Computed values

r²SCAN run on MnRh6Al5 (Cmmm) finished: resistivity × MFP, worst axis = 28.9 ×10⁻¹⁶ Ω m², transport spin polarization P_t = 15 %